DFT results

formula  symmetry  functional  remark  calculated least direct gap [eV]  calculated band gap with spin-orbit coupling [eV]  calculated least direct gap with spin-orbit coupling [eV]
monoclinic Tl3PmSm2S6 (thallium promethium samarium sulfide)  C2/m  DFT-HSE06  4f levels left out  2.71  2.17  2.53
rhombohedral RbK2Rh3F12 (rubidium potassium rhodium fluoride)  R-3m  DFT-HSE06  -  3.34  3.17  3.18